At the HSE06 hybrid DFT level, Rb5ClI4 [Immm] shows a theoretical electronic band gap of 4.82 eV.
According to HSE06 hybrid DFT, RaNiH₄ [Cmcm, No. 63] has a theoretical electronic band gap of 0.25 eV.
According to optB88-vdW, SnSiTe₃ [P-31m, No. 162] (+0.75% biaxial strain parallel to (0001)) has a theoretical electronic band gap of 0.00 eV.
According to r2SCAN+D4, As₂Te₂Se [P2₁/c, No. 14] has a theoretical electronic band gap of 1.17 eV. In the lab, As2Te2Se (amorphous) shows an optical gap of 1.2 eV (absorption gap extrapolated to 0 K).
At the HSE06+D3 level, VF₅ [P4/n, No. 85] (under 1.5 GPa pressure) shows a theoretical electronic band gap of 5.28 eV.
At the HSE06 hybrid DFT level, Mg₂Ni [I4/mcm, No. 140] shows a theoretical electronic band gap of 0.00 eV.
At the r2SCAN meta-GGA level, MgWRh₂ [P4/mmm, No. 123] (+4.5% biaxial strain parallel to (100)) shows a theoretical electronic band gap of 0.00 eV.
According to HSE03, AgCuMn₂O₄ [P-6m2, No. 187] (remark: not the ground state) has a theoretical electronic band gap of 0.00 eV.
At the HSE06 hybrid DFT level, NiPdNbTe₃ [P2₁/m, No. 11] shows a theoretical electronic band gap of 0.00 eV.
At the r2SCAN+rVV10 level, As₂Te₃ [R3c, No. 161] shows a theoretical electronic band gap of 1.21 eV. Experimentally, As2Te3 (amorphous) has an optical gap of 0.83 eV (298 K, Tauc gap).
According to HSE06 hybrid DFT, Sr₆Co₃FeO₁₂ [C2, No. 5] (remark: In HSE06's run a moment on Co fell from 1.80 to 0.01 μB. In many like cases that we examined, a state that kept its moment lay lower in HSE06, so this gap may be a higher state's, and far off) has a theoretical electronic band gap of 2.69 eV.
According to HISS, Hf₂O [P4₂/mnm, No. 136] has a theoretical electronic band gap of 0.00 eV.